Formula & Space group & System & Method & Remark & Result & experiment \\
\hline
Ba2AuGeSi2 & Fmmm & - & DFT-r2SCAN & - & elastic modulus c$_{11}$ 141 GPa; elastic modulus c$_{12}$ 24.7 GPa; elastic modulus c$_{13}$ 29.6 GPa; elastic modulus c$_{22}$ 97.9 GPa; elastic modulus c$_{23}$ 26.6 GPa; elastic modulus c$_{33}$ 136 GPa & - \\
YbIr6Si4 & P-6m2 & - & DFT-r2SCAN & - & number of electrons in occupied 3p states per Si atom 2.7; E$_F$-referenced center of mass of the occupied Si 3p partial DOS -5.00 eV & - \\
C$_2$FKO$_6$Pb$_2$ & P6$_3$/mmc & - & r²SCAN+rVV10 & - & electron density-of-states effective mass 0.60 mₑ; effective density of states for electrons at T = 300 K 1.2e+19 per cm³; energy of the next conduction band above the lowest one 0.89 eV; hole effective mass 1.1 mₑ; hole DOS effective mass 4.8 mₑ; effective valence band density of states (300 K) 2.6e+20 per cm³ & - \\
Ag$_5$Cu$_2$ & I4/mmm & - & DFT-r2SCAN & - & Cu 3d partial density of states at the Fermi level per eV per Cu atom 0.085; Ag 4d partial density of states at the Fermi level per eV per Ag atom 0.040 & - \\
AgCNb$_2$ & P6$_3$/mmc & - & DFT-PBEsol & - & lowest Γ-point phonon frequency excluding acoustic modes (imaginary reported as negative) 37.47 cm⁻¹ & - \\
Al$_2$Ba$_3$F$_{12}$ & Pnnm & electron trapped by its own lattice distortion & DFT-r2SCAN & - & energy gain upon self-trapping 0.53 eV; trap level below the conduction band edge 4.05 eV; lattice distortion energy 3.52 eV & - \\
Na3PbF7 & Cm & - & r²SCAN shifted to the HSE06 gap & - & RI (long-wavelength limit) 1.46; optical permittivity ε$_{opt}$ 2.12; refractive index n (λ = 589 nm) 1.47; optical birefringence (λ → ∞) 0.016; birefringence Δn at 589 nm 0.018; Abbe number V$_d$ 43 & - \\
(100)-oriented orthorhombic GaLaO$_3$ surface & Pnma & terminated by O over LaGaO & DFT-r2SCAN & - & outward relaxation of surface O atoms relative to the slab center -0.26 angstrom & - \\
vacancy-ordered double perovskite Br$_6$Rb$_2$Sn & - & based on the r²SCAN-rVV10 crystal structure & PBE0 & - & theoretical bandgap 2.94 eV & - \\
InPt$_2$RhY$_3$Zn$_2$ & Amm2 & - & DFT-r2SCAN & - & average Y Bader charge 1.73 e; average Rh Bader charge -1.30 e; average Pt Bader charge -1.87 e; average Zn Bader charge -0.09 e; average In Bader charge 0.04 e & - \\
Zr2Ni2Sn & Cmmm & +1.5% biaxial strain in the (010) plane & SevenNet-l3i5 (machine-learned potential) & - & lowest Γ-point phonon frequency excluding acoustic modes (imaginary reported as negative) 57.41 cm⁻¹ & - \\
CaYAsSe & R3m & - & r²SCAN and r²SCAN+rVV10 & - & total (electronic + ionic) dielectric constant 17.3 & - \\
Ag$_3$Au$_2$Zn & Cmmm & - & DFT-r2SCAN & - & Ag 4d partial density of states at the Fermi level per eV per Ag atom 0.045; Au 5d partial density of states at the Fermi level per eV per Au atom 0.067; Zn 3d partial density of states at the Fermi level per eV per Zn atom 0.005 & - \\
gamma-CuBr & F-43m & at 1 GPa & DFT-PBEsol & - & isotropic Poisson ratio (VRH) 0.406; longitudinal acoustic velocity (polycrystalline average) 3.707 km/s; polycrystalline transverse sound velocity 1.478 km/s; elastic Debye temperature θ$_D$ 179.4 K & CuBr (F-43m) at ambient pressure: longitudinal speed of sound 3.33 km/s (single crystal, low temperature, resonant Brillouin scattering), Debye temperature 207 K (300 K) \\
Ga$_3$LiP$_4$Sn & R3m & - & DFT-HSE06 & - & theoretical minimum vertical gap between the valence and conduction bands 2.55 eV & - \\
AsCd$_2$P$_3$Sn$_2$ & C2 & - & r²SCAN+rVV10 & - & bulk modulus K 65 GPa & - \\
double half-Heusler InNi$_2$SbTi$_2$ & - & - & r²SCAN with spin–orbit coupling & The undoped crystal's own electrons and holes change the coefficient by 10 μV/K or more up to 10¹⁹ per cm³ at 600 K and up to 10²⁰ at 900 K, and the second set's often at heavier doping and lower temperature too. Those values, of which some even have their sign reversed, hang on the gap, and on giving electrons and holes the same relaxation time. HSE06 gives these bands a gap of 0.60 eV & σ/τ (undoped, 300 K) 0.00023 ×10¹⁸ per Ω m s; σ/τ (undoped, 600 K) 0.11 ×10¹⁸ per Ω m s; σ/τ (undoped, 900 K) 1.0 ×10¹⁸ per Ω m s & - \\
GaIrV$_2$ & Immm & - & DFT-r2SCAN & - & bare plasma frequency ω$_{pl}$ 3.28 eV; square root of the mean-square Fermi velocity 3.59 ×10⁵ m/s; ρ·λ 17.6 ×10⁻¹⁶ Ω m²; plasma frequency along the direction where it is lowest 2.15 eV; max. plasma freq. 4.12 eV; ρλ along the most favorable axis 12.1 ×10⁻¹⁶ Ω m² & - \\
C$_9$H$_5$N & P-1 & - & r²SCAN+D3(BJ) & doubtful & direction-averaged hole mass m$_h$ (harmonic mean) 3.209 mₑ & - \\
substitutional S on the Si site at the CoSi$_2$(001)/Si(001) interface with half an atomic plane of Co & - & 2D concentration of 1.69×10¹⁴ atoms per cm² & DFT-r2SCAN & another sort of site lies lower; a lone dopant may differ; an idealized interface; this method failed its lab check & n-type Schottky barrier Φ$_{Bn}$ 0.56 eV; p-type Schottky barrier height 0.22 eV & - \\
CaCu$_3$Ga$_2$O$_{12}$Ta$_2$ & Pn-3 & - & DFT-r2SCAN & without LO-TO splitting & top zone-centre optical mode 794 cm⁻¹ & - \\
I4/mmm K2MgH4(001) on Pm-3m BaSnO3(100) & - & - & r²SCAN+rVV10 with HSE06 band edges & - & valence-band offset (K$_2$MgH$_4$ minus BaSnO$_3$) 0.219 eV; conduction-band offset (K$_2$MgH$_4$ minus BaSnO$_3$) 2.24 eV & - \\
FeGeMoO$_6$ & P4$_2$nm & - & r²SCAN+U & - & convex hull distance ΔE$_{hull}$ 13 meV atom⁻¹; D$_{calc}$ 5.74 g cm⁻³ & - \\
IrMg$_6$Rh$_5$ & Immm & - & DFT-r2SCAN & - & Re ε$_r$ at 633 nm wavelength -6.5; dielectric loss factor ε″ at 633 nm wavelength 9.6 & - \\
Y7Au2S2 & Imm2 & - & DFT-r2SCAN & - & bulk modulus K 67 GPa & - \\
Ba$_2$In$_6$Sn & P-3m1 & - & DFT-r2SCAN & - & shear modulus μ 19.2 GPa; Young's modulus (Y) 49.3 GPa; Poisson ratio 0.29; D$_{calc}$ 6.61 g cm⁻³; hydrostatic bulk modulus 38.5 GPa; A^U 0.10 & - \\
C6H6N4S2 & P21/c & - & r²SCAN+rVV10 & without LO-TO splitting & top zone-centre optical mode 3624 cm⁻¹ & - \\
CuLa$_2$Rh$_3$Si$_4$ & P-4m2 & - & DFT-r2SCAN & - & hyperbolic window width 0.00 eV; mean interband ε″ (800–2500 nm) 41 & - \\
CuO$_6$Sn$_2$Zn & R3 & - & DFT-r2SCAN & - & formation energy from the elements -1.51 eV per atom & - \\
Ir$_2$Sb$_2$TaY & Pmn2$_1$ & - & DFT-r2SCAN & - & shear modulus μ 67.8 GPa; Young's modulus (Y) 176 GPa; Poisson ratio 0.30; D$_{calc}$ 11.6 g cm⁻³; hydrostatic bulk modulus 143 GPa; A^U 0.02 & - \\
Br$_4$Cu$_2$Mg & I-42m & - & DFT-HSE06 & - & theoretical minimum vertical gap between the valence and conduction bands 3.14 eV; D$_{calc}$ 4.07 g cm⁻³; E$_{compound}$ − E$_{competing}$ phases 33 meV atom⁻¹ & - \\
MgCd3S4 & P-43m & In on Cd's site & r²SCAN+rVV10 with HSE06 band edges & - & (+1/0) thermodynamic transition level above the valence band edge 2.65 eV; donor ionization energy (+1/0) 0.04 eV & - \\